KCN (space group R3m) was studied in MACE-MPA-0+D3(BJ) (machine-learned potential), where its volume of the unit cell (hexagonal axes, Z = 3) equals 169.3 Å³.
Within r2SCAN, Sr3Ca2Cu (space group Immm) is found to have a volume of the unit cell of 531.5 Å³, a number of atoms in the cell of 12 and a volume per atom of 44.29 Å³.
Within r2SCAN, YFe2Ge2 (space group I4/mmm) is found to have a volume of the unit cell of 167.1 Å³, a number of atoms in the cell of 10 and a volume per atom of 16.71 Å³.
Within r2SCAN+U, Cs3AcNp2O9 (space group P-3m1) is found to have a volume of the unit cell of 269.4 Å³, a number of atoms in the cell of 15 and a volume per atom of 17.96 Å³.